DFT results

r2SCAN predicts that the (210) RuY surface (Pm-3m, #221) has a surface energy σ of 1.78 J/m2.
PET-MAD-S 1.6 (machine-learned potential) gives the (10-10) surface of L11 PtAg (R-3m) (4.9 Å film) a surface energy σ of 1.50 J/m2.
SevenNet-0 (machine-learned potential) predicts that the (100) CoRh surface (Pmmn, #59) (thickness t = 6.5 Å) has a surface energy σ of 2.16 J/m2.
PET-MAD-S 1.6 (machine-learned potential) gives the (11-20) surface of HfZrC2 (R-3m) (6.6 Å film) a surface energy σ of 3.51 J/m2.
r2SCAN predicts that the (10-11) Pt3Sr surface (R-3m, #166) has a surface energy σ of 1.36 J/m2.
PW91 gives the (110) AgCoCu surface (I4mm, #107) (thickness t = 5.5 Å) (remark: doubtful: it includes the strain energy of another functional's geometry) a surface energy σ of 1.46 J/m2.
MEAM (force field) predicts that the (10-10) iron palladium surface (R-3m, #166) (thickness t = 4.7 Å) has a surface energy σ of 1.95 J/m2.
PBEsol predicts that the (100) surface of anhydrite (CaSO4) (Cmcm) (3.5 Å film) has a surface energy σ of 0.36 J/m2.
r2SCAN predicts that the (101) GeLaRh surface (Pnma, #62) has a surface energy σ of 1.03 J/m2.
PBEsol gives the (010) MgRuY surface (Cmcm, #63) (thickness t = 9.1 Å) a surface energy σ of 1.50 J/m2.
MACE-MPA-0 (machine-learned potential) gives the (001) 3C-metallic silver surface (thickness t = 10.1 Å) a surface energy σ of 0.81 J/m2. As measured, Ag (Fm-3m) has a mean surface energy of 1.12 J/m² (at the melting point).
LDA predicts that the (111) Au3Zn surface (Pm-3m, #221) (thickness t = 11.6 Å) (remark: doubtful: it includes the strain energy of another functional's geometry) has a surface energy σ of 1.32 J/m2.
PBEsol predicts that the (110) indium monobismuthide surface (F-43m, #216) (thickness t = 12.1 Å) (remark: doubtful: it includes the strain energy of another functional's geometry) has a surface energy σ of 0.33 J/m2.
r2SCAN gives the (100) BRh3Zr surface (Pm-3m, #221) a surface energy σ of 2.24 J/m2.
r2SCAN gives the (010) alpha-PtZr surface a surface energy σ of 1.73 J/m2.
r2SCAN predicts that the (100) surface of Ti3Ge3Sb2S (Cmme) has a surface energy σ of 0.78 J/m2.
r2SCAN+rVV10 predicts that the (210) surface of TiVRe2 (Fm-3m) has a surface energy σ of 3.90 J/m2.
TPSS gives the (010) surface of TiSiN2O (Cc) (8.7 Å film) (remark: doubtful: it includes the strain energy of another functional's geometry) a surface energy σ of 1.53 J/m2.
r2SCAN gives the (001) Ir2KSi2 surface (I4/mmm, #139) (a different cut) a surface energy σ of 0.58 J/m2.
PBE+D2 predicts that the (100) CaPd2Si2 surface (I4/mmm, #139) (thickness t = 8.3 Å) (remark: doubtful: it includes the strain energy of another functional's geometry) has a surface energy σ of 1.62 J/m2.
r2SCAN predicts that the (100) AcGe2Pt2 surface (I4/mmm, #139) has a surface energy σ of 1.09 J/m2.
EAM (force field) predicts that the (001) MoW surface (P21/m, #11) (thickness t = 20.7 Å) has a surface energy σ of 2.49 J/m2.
r2SCAN gives the (21-30) Ga3Hf3Nb2 surface (P63/mcm, #193) a surface energy σ of 2.35 J/m2.
r2SCAN+rVV10 predicts that the (001) surface of Ac2RuTl (P4/mmm) has a surface energy σ of 0.98 J/m2.
r2SCAN+rVV10 predicts that the (0001) surface of KHgBi (P63/mmc) (another cut) has a surface energy σ of 0.57 J/m2.
r2SCAN gives the (10-14) CNTh2 surface (R-3m, #166) a surface energy σ of 0.98 J/m2.
r2SCAN gives the (112) surface of Zr2Ir2Cd (Immm) a surface energy σ of 1.48 J/m2.
r2SCAN+rVV10 predicts that the (121) PdPt3S4 surface (P42/m, #84) has a surface energy σ of 1.27 J/m2.
r2SCAN+rVV10 predicts that the (211) surface of K3Ir4Sn4 (I-43m) has a surface energy σ of 1.00 J/m2.
PBE predicts that the (001) PtSiTi surface (Pnma, #62) (thickness t = 11.1 Å) has a surface energy σ of 2.25 J/m2.
MEAM (force field) predicts that the (11-20) carborundum surface (R-3m, #166) (thickness t = 7.7 Å) has a surface energy σ of 3.38 J/m2. Measurements on SiC (hexagonal, P63mc) find a mean surface energy of 3 J/m².
r2SCAN gives the (10-10) surface of Zr5Ga4 (P63/mcm) a surface energy σ of 1.63 J/m2.